{"compound": "MgPt2O5HF", "space_group": "#176", "method": "r²SCAN", "total spin moment [μB/formula unit]": 0.00}
{"compound": "Li5MgSbTe2", "space_group": "Imm2", "method": "r2SCAN+rVV10", "total spin moment [μB/formula unit]": 0.00}
{"compound": "V4Ni2Rb2O13", "space_group": "#12", "method": "r²SCAN", "remark": "another spin order may be lower", "total spin moment [μB/formula unit]": 4.01}
{"compound": "AuSr3Ba4", "space_group": "#123", "method": "r²SCAN", "total spin moment [μB/formula unit]": 0.58}
{"compound": "NiFe3O4", "space_group": "#221", "method": "GGA-PBE", "remark": "another spin order may be lower", "total spin moment [μB/formula unit]": 14.00}
{"compound": "NiFe2Se3", "space_group": "#11", "method": "DFT-LDA", "total spin moment [μB/formula unit]": 0.00}
{"compound": "Al2Cu3Gd", "space_group": "#65", "method": "r²SCAN", "total spin moment [μB/formula unit]": 0.00}
{"compound": "Ga3OCl4", "space_group": "#2", "method": "r2SCAN+rVV10", "total spin moment [μB/formula unit]": 0.00}
{"compound": "AsCl2F7", "space_group": "#1", "method": "r2SCAN+D4", "total spin moment [μB/formula unit]": 0.00}
{"compound": "Mn2BeSi2O7", "space_group": "#4", "method": "r2SCAN+U+rVV10", "total spin moment [μB/formula unit]": 0.00}
{"compound": "manganese monotelluride", "space_group": "#36", "method": "DD-RSH-CAM", "total spin moment [μB/formula unit]": 0.00}
{"compound": "Sn2Cu", "space_group": "#225", "method": "r2SCAN+rVV10", "total spin moment [μB/formula unit]": 0.00}
{"compound": "Sc2Co2Ge2C", "space_group": "C2/m", "method": "r²SCAN", "total spin moment [μB/formula unit]": 0.00}
{"compound": "L12 FeNi3", "space_group": "Pm-3m", "method": "r²SCAN", "total spin moment [μB/formula unit]": 5.31}
{"compound": "AlIn3Ba", "space_group": "#107", "method": "GGA-PBEsol", "total spin moment [μB/formula unit]": 0.00}
{"compound": "Sb3AsSe6", "space_group": "R3", "method": "r²SCAN", "total spin moment [μB/formula unit]": 0.00}
{"compound": "RbRhS2", "space_group": "R-3m", "method": "GGA-PBE", "total spin moment [μB/formula unit]": 0.00}
{"compound": "RbCuMnN2", "space_group": "P-4m2", "method": "WC", "remark": "another spin order may be lower", "total spin moment [μB/formula unit]": 3.0}
{"compound": "Sn6PrLu", "space_group": "#123", "method": "PW91", "remark": "another spin order may be lower", "total spin moment [μB/formula unit]": 2.39}
{"compound": "SnCo2V", "space_group": "#225", "method": "WC", "remark": "doubtful: the smearing may have much effect on the result", "total spin moment [μB/formula unit]": 2.94}
{"compound": "francium fluoride", "space_group": "#221", "method": "r2SCAN+U", "total spin moment [μB/formula unit]": 0.00}
{"compound": "vanadium(IV) oxide", "space_group": "#141", "method": "AM05", "remark": "another spin order may be lower", "total spin moment [μB/formula unit]": 0.99}
{"compound": "TiIn4Ge3O14", "space_group": "#166", "method": "r²SCAN", "total spin moment [μB/formula unit]": 0.00}
{"compound": "Zn14InGa3O20", "space_group": "Cmc21", "method": "r²SCAN", "total spin moment [μB/formula unit]": 0.00}
{"compound": "Co7LaO12", "space_group": "#204", "method": "r²SCAN", "remark": "another spin order may be lower", "total spin moment [μB/formula unit]": 2.0}
{"compound": "SrWN3", "space_group": "P21/c", "method": "r2SCAN+rVV10", "total spin moment [μB/formula unit]": 0.00}
{"compound": "C12H8CoN2O6", "space_group": "#15", "method": "r2SCAN+rVV10", "total spin moment [μB/formula unit]": 0.00}
{"compound": "Mo13V6N20", "space_group": "#162", "method": "r²SCAN", "total spin moment [μB/formula unit]": 0.00}
{"compound": "thorium oxide selenide", "space_group": "#129", "method": "r²SCAN", "total spin moment [μB/formula unit]": 0.00}
{"compound": "Hg2Al(BC4N4)3(CN)4", "space_group": "P3m1", "method": "HSE06+D3", "total spin moment [μB/formula unit]": 0.00}
{"compound": "B19 AuTi", "method": "HSE", "remark": "other calculations of this phase find no net moment", "total spin moment [μB/formula unit]": 1.33}
{"compound": "AuThSb", "space_group": "#129", "method": "r²SCAN", "total spin moment [μB/formula unit]": 0.00}